Calculated properties

r2SCAN run on Fe32AsS31 in P4mm, #99 finished: net moment = 1.00 μB/formula unit
PBEsol run on Nb4Fe2Ge in P6/mmm, #191 finished: net moment = 0.00 μB/formula unit
r2SCAN run on NaLiAu4 in F-43m, #216 finished: net moment = 0.00 μB/formula unit
PBEsol run on RuCuF6 in P-31c (remark: another spin order may be lower) finished: net moment = 3.00 μB/formula unit
rVV10 run on VO2At in Cmcm, #63 (remark: another spin order may be lower) finished: net moment = 0.93 μB/formula unit
PBEsol+SOC run on VInF3 in Pm-3m, #221 finished: net moment = 0.00 μB/formula unit
r2SCAN run on Nb3CoMo4 in P4/mmm, #123 (remark: another spin order may be lower) finished: net moment = 2.03 μB/formula unit
r2SCAN run on hexagonal antiperovskite NaBa3N (remark: the magnetic order is undecided) finished: net moment = 0.4 μB/formula unit
OFR2 run on Rh2CoAl3 in P4/mmm finished: net moment = 0.38 μB/formula unit
r2SCAN run on Y2Cr3Sn5 in Imma, #74 finished: net moment = 0.00 μB/formula unit
r²SCAN+rVV10 run on Cs2W2O7 in R-3m, #166 finished: net moment = 0.00 μB/formula unit
r²SCAN+U+rVV10 run on CuSb2F8 in C2/m finished: net moment = 0.00 μB/formula unit
r2SCAN run on Mg2TiRu2 in I4/mmm, #139 (remark: the magnetic order is undecided) finished: net moment = 0.38 μB/formula unit
r2SCAN run on CrPtPd6 in P4/mmm (remark: other calculations of this phase find no net moment) finished: net moment = 2.23 μB/formula unit
r²SCAN+rVV10 run on Li3Y4MgSn4Bi4 in P-4m2 finished: net moment = 0.00 μB/formula unit
r²SCAN+rVV10 run on BiSbSe2Br2 in P3m1, #156 finished: net moment = 0.00 μB/formula unit
optB86b-vdW run on PbBi4Te4S3 in P-3m1, #164 finished: net moment = 0.00 μB/formula unit
r2SCAN run on LuCu6Ta7O22 in C2, #5 finished: net moment = 0.00 μB/formula unit
PBEsol run on α-TiPt finished: net moment = 0.00 μB/formula unit
r2SCAN run on CuAuSn in Pnma finished: net moment = 0.00 μB/formula unit
r2SCAN run on HfMn6Ge6 in P6/mmm, #191 finished: net moment = 0.00 μB/formula unit
optB86b-vdW run on Pd2Hg in P-3m1 finished: net moment = 0.00 μB/formula unit
PBEsol run on Mn3MoRu2 in P4/mmm (remark: doubtful; another spin order may be lower) finished: net moment = 7.11 μB/formula unit
r2SCAN run on MgNi2Sn2 in P-3m1, #164 finished: net moment = 0.00 μB/formula unit